Calculated properties

| crystal | space group | theory | result |
|---|---|---|---|
| Hg3 Mg1 S4 | P-43m | LDA | cell volume V (8 atoms) 195.1 Å³; volume per atom 24.38 Å³ |
| germanium-III | - | PBE | cell volume V (12 atoms) 259.2 Å³; volume per atom 21.60 Å³ |
| BaGdCuO2(BO3) | P4bm | r2SCAN | cell volume V 222.7 Å³; number of atoms in the cell 18; volume per atom 12.37 Å³ |
| ZrNbMo2Si2 | Pmn21 | r2SCAN | cell volume V (12 atoms) 193.7 Å³ |
| Ir1 Pd1 | I41/amd | HISS | cell volume V 112.7 Å³; number of atoms in the cell 8 |
| LiNbO3 | Pnma | HSE06 | cell volume V 210.2 Å³; number of formula units Z 4 |
| Na2HgBr3Cl | Cm | r2SCAN | cell volume V (14 atoms) 418.4 Å³; volume per atom 29.89 Å³ |
| Y4Te2SeS4 | C2/m | r2SCAN+rVV10 | cell volume V (Z = 2) 582.8 Å³ |
| Mo2 Se2 Te4 V1 | P3m1 | rev-vdW-DF2 | cell volume V (9 atoms) 218.5 Å³ |
| InGa3P4 | P-4m2 | GFN1-xTB (tight binding) | cell volume V (8 atoms) 185.2 Å³ |
| Co2 Cu1 Pt2 | Imm2 | PBEsol | cell volume V 126.6 Å³; number of atoms in the cell 10 |
| milotaite (PdSbSe) | - | PBE | cell volume V 264.8 Å³; number of formula units Z 4 |